hexagonal LaPd6Ga4 [P-6m2, hexagonal] by r2SCAN -> La 5d orbital occupancy per atom 2.0, lanthanum 5d band centre (filled states only, Fermi level at zero) -2.71 eV, La 4f orbital occupancy per atom 0.2, lanthanum 4f band centre (filled states only, Fermi level at zero) -2.15 eV, Pd 4d orbital occupancy per atom 9.3, palladium 4d band centre (filled states only, Fermi level at zero) -3.35 eV
hexagonal AlHf3N2 [P63/mmc, hexagonal] by r2SCAN -> net spin moment 0.00 μB/atom
La2OsCuSi4 [Amm2] by PBEsol -> volume 18.5 Å3/atom
cubic Sc2AgSn [Fm-3m, cubic] by r2SCAN -> Sc 3d partial density of states at the Fermi level per eV per Sc atom 0.78, Ag 4d partial density of states at the Fermi level per eV per Ag atom 0.042, Sn 5s partial density of states at the Fermi level per eV per Sn atom 0.014, Sn 5p partial density of states at the Fermi level per eV per Sn atom 0.081
tetragonal RuRh2Au [P4/mmm, tetragonal] by r2SCAN -> minimum Ru–Rh interatomic distance 2.64 Å, nearest-neighbour spacing d(Au–Au) 2.73 Å
tetragonal EuGaAl3 [I4mm, tetragonal] by r2SCAN -> net spin moment 1.41 μB/atom
PdAlPaO6 [P312] by r2SCAN -> volume 11.5 Å3/atom
α-Ti3SiC2(0001)/rock-salt MgO(100) interface, coincidence cell 2 by r2SCAN+rVV10 (remark: this method failed a lab check: work of separation) -> work of separation (WoS) 0.897 J/m2
cubic manganese hexafluorotitanate (MnTiF6) [Fm-3m, cubic] by AM05 -> lowest zone-center optical phonon frequency (negative if imaginary) -34.11 cm^-1
tetragonal Zn2SnON2 [I-4m2, tetragonal] by HSE06 with spin-orbit coupling where it matters, averaged at 300 K, over all directions -> average hole effective mass (HSE06) 1.25 m_e
EuGa2O(BO3)2 [C2] by r2SCAN -> electronic DOS at the Fermi energy 0.10 per eV per atom
orthorhombic ordered Rb0.4Li0.6F [Ibam, orthorhombic] by r2SCAN -> energy above hull (E_hull) 64 meV/atom, cohesive energy of the solid 4.05 eV per atom, ρ 2.86 g cm⁻³
orthorhombic potassium triiodomercurate (KHgI3) [Pna21, orthorhombic] by r2SCAN+rVV10 -> minimum Hg–I interatomic distance 2.73 Å, minimum K–I interatomic distance 3.51 Å
YSc2MgCu4 [R-3m] by r2SCAN -> plasma frequency 3.72 eV, √⟨v_F²⟩ 3.94 ×10⁵ m/s, ρ_0λ product 15.5 ×10⁻¹⁶ Ω m², minimum plasma energy ħω_p 3.62 eV, maximum Drude plasma frequency 3.92 eV, ρ × λ (best axis) 14.3 ×10⁻¹⁶ Ω m²
monoclinic AgPuO(PO4) [C2/c, monoclinic] by r2SCAN shifted to the HSE06 gap -> calculated optical absorption onset relative to E_g 0.43 eV, direct absorption onset at α = 10 μm⁻¹ 3.22 eV, α at 589 nm (direct transitions only) 0.00 per μm, ideal solar conversion efficiency of a 0.5 micron thick PV cell without phonon-assisted absorption 3.1 %
tetragonal ScSbS [P4/nmm, tetragonal], same cell size and shape as ScAsS by LAK (remark: doubtful: the k-mesh, or the interpolation on it, may be too coarse) -> electronic density of states near the Fermi level (within about 0.2 eV) 0.065 states/eV per atom
Bi2O3 [P21/c], holes by HSE06 + spin-orbit coupling -> peak thermoelectric power factor per relaxation time at 300 K 7.7 ×10¹⁰ W/(m K² s), peak thermoelectric power factor per relaxation time at 600 K 13 ×10¹⁰ W/(m K² s), peak thermoelectric power factor per relaxation time at 900 K 14 ×10¹⁰ W/(m K² s)
cubic nitrogen dioxide (NO2) [Im-3, cubic], at p = 1 GPa by HSE06+BSE -> electron–hole binding energy of the lowest direct excitonic state 3.701 eV, lowest bright exciton energy 3.300 eV
orthorhombic YRuZn [Imma, orthorhombic] by r2SCAN -> formation energy per atom -0.38 eV per atom
monoclinic Y4RuGa [C2/c, monoclinic] by r2SCAN -> saturation magnetization 0.045 T, spin polarization ratio at the Fermi level -9 %
LiMnPaS4 [Imma] by r2SCAN -> magnitude of m_s(Mn) with SOC 4.30 μB
Ti3V2Ge3 [P63/mcm], (10-12) surface by r2SCAN -> specific surface energy 2.03 J/m2
Nb4W3Mo4 [C2/m] by r2SCAN -> elastic modulus c46 -27.1 GPa
chalcopyrite zinc tin nitride, CB electrons by HSE06 + spin-orbit coupling -> peak thermoelectric power factor per relaxation time at 300 K 1.3 ×10¹⁰ W/(m K² s), peak thermoelectric power factor per relaxation time at 600 K 3.6 ×10¹⁰ W/(m K² s), peak thermoelectric power factor per relaxation time at 900 K 6.5 ×10¹⁰ W/(m K² s)
monoclinic Zr2TiSe6 [C2/m, monoclinic], CB electrons by r2SCAN + spin-orbit coupling (remark: The undoped crystal's own electrons and holes change the coefficient by 10 μV/K or more up to 10¹⁹ per cm³ at 300 K, up to 10²⁰ at 600 K and up to 10²⁰ at 900 K, and the second set's often at heavier doping and lower temperature too. Those values, of which some even have their sign reversed, hang on the gap, and on giving electrons and holes the same relaxation time. r2SCAN usually makes a gap too narrow. HSE06 gives these bands a gap of 0.47 eV) -> peak thermoelectric power factor per relaxation time at 300 K 20 ×10¹⁰ W/(m K² s), peak thermoelectric power factor per relaxation time at 600 K 43 ×10¹⁰ W/(m K² s), peak thermoelectric power factor per relaxation time at 900 K 54 ×10¹⁰ W/(m K² s)
non-crystalline Ge–As–Sb–Se (25 at.% Ge, 14 at.% As, 17 at.% Sb and 44 at.% Se) by r2SCAN+rVV10 (remark: a learned potential made the glass) -> harmonic c_V at 100 K 0.210 kJ/(kg K), harmonic c_V at 150 K 0.249 kJ/(kg K), harmonic c_V at 200 K 0.268 kJ/(kg K), harmonic c_V at 250 K 0.277 kJ/(kg K), harmonic c_V at 300 K 0.283 kJ/(kg K), harmonic c_V at 400 K 0.289 kJ/(kg K)
tetragonal Mn2NiRh9 [P4/mmm, tetragonal] by r2SCAN -> volume 13.5 Å3/atom
hexagonal PrPdP [P63/mmc, hexagonal] by r2SCAN -> zz component of the P electric-field-gradient tensor in its principal axis system -2.97 ×10²¹ V/m², η_Q(P) 0.00
orthorhombic BaSr3Mg4Bi4S2 [Amm2, orthorhombic] by PBEsol -> volume 29.3 Å3/atom
β-Ga2O3 [C2/m], C on O's site next to a vacancy of O by HSE06 (remark: C_O–v_O(+6) may not be converged; the host may rearrange around C_O–v_O(+4); the host may rearrange around C_O–v_O(+6)) -> transition level (6+/4+) above E_v 1.65 eV, transition level (6+/4+) below E_c 2.54 eV
HfS3 on SnSe2 by r2SCAN+rVV10 with HSE06 band edges (remark: this method failed a lab check: barrier for holes) -> valence band discontinuity ΔE_v (positive if higher in SnSe2) 0.103 eV
orthorhombic CuAs2 [Pca21, orthorhombic] by HSE06 -> calculated E_g^dir 1.30 eV, ρ 5.93 g cm⁻³, formation energy with respect to competing phases -22 meV/atom; vs expt.: CuAs2 (paxite, P21/c): density 5.97 g/cm³ (calculated from X-ray cell)